We ran DFT-HSE06 on Mg4PdAg2 in R-3m and found that its average volume per atom is 19.4 Å³ per atom.

We ran DFT-r2SCAN on Ca2Pd3CuSi4 in P-4m2 and found that its average volume per atom is 17.2 Å³ per atom.